Simulation summary

compound & symmetry & theory & result \\
\hline
Bi$_{5}$SbS$_{3}$Te$_{6}$ & Cm & DFT-LDA & volume of the unit cell 908.2 Å³; number of atoms in the cell 30; volume per atom 30.27 Å³ \\
fluorite-type SrCl$_{2}$ & - & DFT-LDA & cell volume V (Z = 4) 314.3 Å³; volume per atom 26.19 Å³ \\
AuLa$_{2}$LiO$_{2}$S$_{2}$ & P$\bar{4}$m2 & DFT (PBEsol) & unit-cell volume 138.9 Å³; number of formula units Z 1; volume per atom 17.36 Å³ \\
Zn$_{3}$Y$_{2}$P$_{4}$ & P2$_{1}$/m & r2SCAN meta-GGA & unit cell volume (Z = 2) 360.4 Å³; volume per atom 20.02 Å³ \\
CrHfSi$_{2}$C$_{4}$ & P3m1 & r²SCAN+rVV10 & volume of the conventional unit cell (Z = 1) 94.87 Å³ \\
RuCa$_{2}$O$_{5}$ & P2$_{1}$/c & r2SCAN meta-GGA & unit cell volume 386.6 Å³; number of atoms in the cell 32 \\
GdGe26Si26Bi & R3m & HSEsol & conventional cell volume (hexagonal axes, 162 atoms) 3467 Å³; volume per atom 21.40 Å³ \\
Si$_{5}$C$_{3}$Ge$_{2}$ & I$\bar{4}$m2 & DFT (PBEsol) & volume of the unit cell (20 atoms) 275.4 Å³; volume per atom 13.77 Å³ \\
Mg2WTeO8 & P2 & HSE06 hybrid DFT & cell volume V (Z = 1) 131.4 Å³ \\
Sc5Hf3 & Pmm2 & r2SCAN meta-GGA & volume of the conventional unit cell 189.4 Å³; number of atoms in the cell 8 \\
AlSmSrO$_{4}$ & I4mm & r2SCAN meta-GGA & volume of the unit cell 169.5 Å³; number of atoms in the cell 14 \\
Ni$_{4}$DyP$_{2}$ & P4$_{2}$/mnm & r2SCAN meta-GGA & unit cell volume (Z = 2) 177.5 Å³ \\